C₇H₇Cl₅Ru (P1̄)
functional: r²SCAN+rVV10 shifted to the HSE06 gap
real part of the refractive index at 589 nm with the electric field 45° off the b axis: 1.83
real part of the refractive index at 589 nm with the electric field 42° off the a axis: 1.88
real part of the refractive index at 589 nm with the electric field 53° off the a axis: 1.96

Sn₂Ca₅As₆ (Pbam), Pm replacing Ca, 4g (0.13, 0.57, 0)
functional: HSE06
remark: further charges may be stable; 4f levels left out
E(0/+1) - E_VBM: 0.80 eV
E_CBM - E(0/+1): 0.00 eV

ScPtIn (P-62m)
functional: PBEsol + SOC
resistivity at 300 K with current parallel to a: 85 μΩ cm
c-axis resistivity at 300 K: 41 μΩ cm

zirconyl carbonate (P1̄)
functional: r²SCAN+rVV10
calculated density: 3.59 g/cm3
energy relative to the most stable decomposition products: 72 meV per atom
atomisation energy per atom: 6.70 eV atom⁻¹

LaAu2Al2 (I4/mmm)
functional: r2SCAN
shear modulus G: 36.9 GPa
modulus of elasticity: 98.7 GPa
negative ratio of transverse to axial strain: 0.34
calculated density: 9.27 g/cm3
modulus of hydrostatic compression: 102 GPa
elastic anisotropy index Aᵁ: 0.73

Ba2GaSb2 (Ibam)
functional: r²SCAN+rVV10
mean Bader effective charge QB of Ba: 1.28 e
mean Bader effective charge QB of Ga: 0.04 e
mean Bader effective charge QB of Sb: -1.30 e

1T-titanium disulfide
functional: BLYP
remark: it relaxed far from the starting structure
calculated direct gap Eg^dir: 0.48 eV

C₁₆H₁₂CoN₂O₆ (P2₁/c), C 1s XPS peak
functional: HSE06
binding energy with respect to the top of the valence band: 282.93 eV

Fe₄NbP₂ (P4₂/mnm)
functional: r2SCAN
interband ε2 at 3 eV: 16
interband ε2 at 5 eV: 9.3

Li₂ZnSiS₄ (Pmn2₁)
functional: r2SCAN
minimum optical phonon frequency ω_min at the Γ point (imaginary modes negative): 76.17 1/cm
ε∞ (isotropic average): 4.333
static refractive index n(0) averaged over directions: 2.082

LiRbN₂ (Pmmm)
functional: r2SCAN
E_form: -0.1 eV atom⁻¹

Tl3(SeO4)2 (R-3m)
functional: r²SCAN+rVV10
interband ε2 at 3 eV: 0.29
interband ε2 at 5 eV: 4.9